DFT results

| Compound | Symmetry | Theory | Result |
|---|---|---|---|
| cubic InPb | Pm$\bar{3}$m, No. 221 | r²SCAN | volume of the conventional unit cell 57.85 Å³; number of atoms in the cell 2 |
| orthorhombic LaScO3 | Pnma | PBEsol | volume of the conventional unit cell 262.1 Å³; number of formula units Z 4 |
| trigonal AcNiPuO$_{6}$ | P312, No. 149 | r²SCAN+U | volume of the conventional unit cell 133.7 Å³; number of atoms in the cell 9 |
| orthorhombic TaW$_{5}$Mo | Fmm2, No. 42 | HSE06 | volume of the conventional unit cell (Z = 4) 448.4 Å³ |
| tetragonal TiPO$_{4}$ | I4$_{1}$/amd, No. 141 | r²SCAN | volume of the conventional unit cell 243.6 Å³; number of atoms in the cell 24 |
| monoclinic RbSbO$_{2}$ | C2/c, No. 15 | r²SCAN | volume of the conventional unit cell (16 atoms) 337.4 Å³ |
| orthorhombic SrHfO$_{3}$ | Pnma, No. 62 | r²SCAN+rVV10 | volume of the conventional unit cell 270.8 Å³; number of atoms in the cell 20 |
| tetragonal NiCuZnAl | P4mm, No. 99 | r²SCAN+rVV10 | volume of the conventional unit cell (4 atoms) 48.13 Å³ |